Simulation summary

[r2SCAN+rVV10] rhombohedral WS₂, at 600 K: phononic part of the thermal conductivity = 61 W/(m·K), κ_L (isotopically pure) = 70 W/(m·K), lattice thermal conductivity κ_L for 100 nm grains = 24 W/(m·K), lattice heat diffusivity = 28 mm²/s, isochoric heat capacity per unit volume = 2.19 MJ/(m³ K), mode-heat-capacity-weighted average anharmonic linewidth as a percentage of frequency = 0.34
[r2SCAN meta-GGA] TiZnCu₂S₄ (I4̄2m), at 300 K: phononic part of the thermal conductivity = 6.2 W/(m·K), κ_L (isotopically pure) = 6.3 W/(m·K), lattice thermal conductivity κ_L for 100 nm grains = 2.9 W/(m·K), lattice heat diffusivity = 3.1 mm²/s, isochoric heat capacity per unit volume = 1.98 MJ/(m³ K), mode-heat-capacity-weighted average anharmonic linewidth as a percentage of frequency = 2.4
[r2SCAN+rVV10] InGeS3 (P-31m), at 600 K: phononic part of the thermal conductivity = 2.6 W/(m·K), κ_L (isotopically pure) = 2.6 W/(m·K), lattice thermal conductivity κ_L for 100 nm grains = 1.9 W/(m·K), lattice heat diffusivity = 1.4 mm²/s, isochoric heat capacity per unit volume = 1.79 MJ/(m³ K), mode-heat-capacity-weighted average anharmonic linewidth as a percentage of frequency = 4.5
[r2SCAN+rVV10] Ba₆TeS₅ (C2/m), at 600 K: phononic part of the thermal conductivity = 1.6 W/(m·K), κ_L (isotopically pure) = 1.6 W/(m·K), lattice thermal conductivity κ_L for 100 nm grains = 1.1 W/(m·K), lattice heat diffusivity = 1.3 mm²/s, isochoric heat capacity per unit volume = 1.20 MJ/(m³ K), mode-heat-capacity-weighted average anharmonic linewidth as a percentage of frequency = 6.7
[r2SCAN meta-GGA] BaCr2S4 (Pmmn), at 600 K: phononic part of the thermal conductivity = 3.0 W/(m·K), κ_L (isotopically pure) = 3.1 W/(m·K), lattice thermal conductivity κ_L for 100 nm grains = 2.5 W/(m·K), lattice heat diffusivity = 1.7 mm²/s, isochoric heat capacity per unit volume = 1.77 MJ/(m³ K), mode-heat-capacity-weighted average anharmonic linewidth as a percentage of frequency = 1.9
[r2SCAN meta-GGA] ordered Mg₀.₁₂₅Cd₀.₈₇₅O (P3m1), at 300 K: phononic part of the thermal conductivity for heat flow along the crystallographic a axis = 5.6 W/(m·K), lattice thermal conductivity κ_l in the b direction = 5.6 W/(m·K), LTC along the c-axis = 7.7 W/(m·K)
[r2SCAN+rVV10] ZnBa₂Sb₂ (Ibam), at 300 K: phononic part of the thermal conductivity = 1.7 W/(m·K), κ_L (isotopically pure) = 1.7 W/(m·K), lattice thermal conductivity κ_L for 100 nm grains = 1.2 W/(m·K), lattice heat diffusivity = 1.5 mm²/s, isochoric heat capacity per unit volume = 1.14 MJ/(m³ K), mode-heat-capacity-weighted average anharmonic linewidth as a percentage of frequency = 1.7
[r2SCAN+rVV10] BaSb₂F₁₂ (P1̄), at 300 K: phononic part of the thermal conductivity = 1.1 W/(m·K), κ_L (isotopically pure) = 1.1 W/(m·K), lattice thermal conductivity κ_L for 100 nm grains = 0.97 W/(m·K), lattice heat diffusivity = 0.44 mm²/s, isochoric heat capacity per unit volume = 2.44 MJ/(m³ K), mode-heat-capacity-weighted average anharmonic linewidth as a percentage of frequency = 3.7
[r2SCAN+U] MnMgO₂ (R3̄m), at 600 K: phononic part of the thermal conductivity for heat flow along the crystallographic a axis = 6.9 W/(m·K), lattice thermal conductivity κ_l in the b direction = 6.9 W/(m·K), LTC along the c-axis = 5.7 W/(m·K)
[r2SCAN meta-GGA] NbCaSi₂O₇ (C2), at 600 K: phononic part of the thermal conductivity for heat flow along the crystallographic a axis = 2.5 W/(m·K), lattice thermal conductivity κ_l in the b direction = 1.9 W/(m·K), LTC along the c-axis = 2.6 W/(m·K)
[r2SCAN+rVV10] 3R-MoS2 (R3m), at 300 K: phononic part of the thermal conductivity = 68 W/(m·K), κ_L (isotopically pure) = 80 W/(m·K), lattice thermal conductivity κ_L for 100 nm grains = 27 W/(m·K), lattice heat diffusivity = 35 mm²/s, isochoric heat capacity per unit volume = 1.92 MJ/(m³ K), mode-heat-capacity-weighted average anharmonic linewidth as a percentage of frequency = 0.20 [measured: MoS2 (P63/mmc): thermal conductivity = 50 W/(m K) (multilayer, approximate)]
[r2SCAN meta-GGA] Al₂ZnS₄ (I4̄), at 300 K: phononic part of the thermal conductivity = 14 W/(m·K), κ_L (isotopically pure) = 15 W/(m·K), lattice thermal conductivity κ_L for 100 nm grains = 5.7 W/(m·K), lattice heat diffusivity = 8.3 mm²/s, isochoric heat capacity per unit volume = 1.69 MJ/(m³ K), mode-heat-capacity-weighted average anharmonic linewidth as a percentage of frequency = 0.78
[r2SCAN meta-GGA] La3Ga3Al2SnO14 (P321), at 300 K: phononic part of the thermal conductivity = 1.3 W/(m·K), κ_L (isotopically pure) = 1.3 W/(m·K), lattice thermal conductivity κ_L for 100 nm grains = 1.3 W/(m·K), lattice heat diffusivity = 0.56 mm²/s, isochoric heat capacity per unit volume = 2.37 MJ/(m³ K), mode-heat-capacity-weighted average anharmonic linewidth as a percentage of frequency = 4.7
[r2SCAN+U] VCrO₃ (R3c), at 600 K: phononic part of the thermal conductivity = 13 W/(m·K), κ_L (isotopically pure) = 13 W/(m·K), lattice thermal conductivity κ_L for 100 nm grains = 8.9 W/(m·K), lattice heat diffusivity = 3.3 mm²/s, isochoric heat capacity per unit volume = 3.83 MJ/(m³ K), mode-heat-capacity-weighted average anharmonic linewidth as a percentage of frequency = 1.7
[r2SCAN meta-GGA] perovskite GaHoO₃, at 600 K: phononic part of the thermal conductivity = 3.5 W/(m·K), κ_L (isotopically pure) = 3.5 W/(m·K), lattice thermal conductivity κ_L for 100 nm grains = 2.8 W/(m·K), lattice heat diffusivity = 0.98 mm²/s, isochoric heat capacity per unit volume = 3.57 MJ/(m³ K), mode-heat-capacity-weighted average anharmonic linewidth as a percentage of frequency = 5.0
[r2SCAN meta-GGA] GdSF (P4/nmm), at 300 K: phononic part of the thermal conductivity = 5.1 W/(m·K), κ_L (isotopically pure) = 5.1 W/(m·K), lattice thermal conductivity κ_L for 100 nm grains = 3.6 W/(m·K), lattice heat diffusivity = 2.3 mm²/s, isochoric heat capacity per unit volume = 2.24 MJ/(m³ K), mode-heat-capacity-weighted average anharmonic linewidth as a percentage of frequency = 2.3